Simulation summary

At the r2SCAN+rVV10 level, C20H14O4 (P-1) shows an average QTAIM atomic volume of C of 9.5 Å^3, an average QTAIM atomic volume of H of 6.5 Å^3 and an average QTAIM atomic volume of O of 16.4 Å^3.

According to DFT (r2SCAN), Ru2MgY3 (P4/mmm, tetragonal) has an average QTAIM atomic volume of Y of 16.8 Å^3, an average QTAIM atomic volume of Mg of 28.2 Å^3 and an average QTAIM atomic volume of Ru of 28.4 Å^3.

According to r2SCAN+rVV10, GaSeF (Pnnm, orthorhombic) has an average QTAIM atomic volume of Ga of 12.6 Å^3, an average QTAIM atomic volume of Se of 29.1 Å^3 and an average QTAIM atomic volume of F of 15.6 Å^3.

According to DFT (r2SCAN), Pt5La7 (C2/m, monoclinic) has an average QTAIM atomic volume of La of 25.4 Å^3 and an average QTAIM atomic volume of Pt of 35.7 Å^3.

According to DFT (r2SCAN), ordered CaGa2.5Al1.5 (P-4m2, tetragonal) has an average QTAIM atomic volume of Ca of 15.0 Å^3, an average QTAIM atomic volume of Ga of 23.6 Å^3 and an average QTAIM atomic volume of Al of 18.3 Å^3.

At the DFT (r2SCAN) level, Co3YP2 (C2/m, monoclinic) shows an average QTAIM atomic volume of Y of 13.2 Å^3, an average QTAIM atomic volume of Co of 11.2 Å^3 and an average QTAIM atomic volume of P of 15.2 Å^3.

At the r2SCAN+rVV10 level, Mg2P2Se6 (C2/m, monoclinic) shows an average QTAIM atomic volume of Mg of 6.1 Å^3, an average QTAIM atomic volume of P of 14.5 Å^3 and an average QTAIM atomic volume of Se of 33.3 Å^3.

According to DFT (r2SCAN), Ga3Cr2Ti4C3 (C2/c, monoclinic) has an average QTAIM atomic volume of Ti of 9.4 Å^3, an average QTAIM atomic volume of Cr of 10.4 Å^3, an average QTAIM atomic volume of Ga of 19.6 Å^3 and an average QTAIM atomic volume of C of 11.7 Å^3.

At the DFT (r2SCAN) level, ordered Ni3Ge0.2Si0.8 (P4/mmm, tetragonal) shows an average QTAIM atomic volume of Ni of 10.4 Å^3, an average QTAIM atomic volume of Ge of 12.2 Å^3 and an average QTAIM atomic volume of Si of 10.7 Å^3.

At the DFT (r2SCAN) level, Au3Ca2Ba3 (Cmcm, orthorhombic) shows an average QTAIM atomic volume of Ba of 34.9 Å^3, an average QTAIM atomic volume of Ca of 17.7 Å^3 and an average QTAIM atomic volume of Au of 46.5 Å^3.

At the DFT (r2SCAN) level, SnGaCaSr (Amm2, orthorhombic) shows an average QTAIM atomic volume of Sr of 22.0 Å^3, an average QTAIM atomic volume of Ca of 16.9 Å^3, an average QTAIM atomic volume of Ga of 38.1 Å^3 and an average QTAIM atomic volume of Sn of 45.9 Å^3.

According to DFT (r2SCAN), AlGa4Cu3La2 (P-4m2, tetragonal) has an average QTAIM atomic volume of La of 22.1 Å^3, an average QTAIM atomic volume of Cu of 17.0 Å^3, an average QTAIM atomic volume of Ga of 20.0 Å^3 and an average QTAIM atomic volume of Al of 12.1 Å^3.

At the r2SCAN+U level, PtCu2Y2Ra3O10 (C2/m, monoclinic) shows an average QTAIM atomic volume of Ra of 25.5 Å^3, an average QTAIM atomic volume of Y of 12.6 Å^3, an average QTAIM atomic volume of Cu of 10.7 Å^3, an average QTAIM atomic volume of Pt of 12.0 Å^3 and an average QTAIM atomic volume of O of 13.4 Å^3.

At the DFT (r2SCAN) level, Zn3Ba2Sb2O2 (I4/mmm, tetragonal) shows an average QTAIM atomic volume of Ba of 24.5 Å^3, an average QTAIM atomic volume of Zn of 15.0 Å^3, an average QTAIM atomic volume of Sb of 35.2 Å^3 and an average QTAIM atomic volume of O of 14.3 Å^3.

At the r2SCAN+rVV10 level, SnNa6Cl8 (Fm-3m, cubic) shows an average QTAIM atomic volume of Na of 9.2 Å^3, an average QTAIM atomic volume of Sn of 21.3 Å^3 and an average QTAIM atomic volume of Cl of 34.5 Å^3.

At the r2SCAN+rVV10 level, Au3Sn2Sb2 (C2/m) shows an average QTAIM atomic volume of Au of 23.9 Å^3, an average QTAIM atomic volume of Sn of 22.3 Å^3 and an average QTAIM atomic volume of Sb of 25.7 Å^3.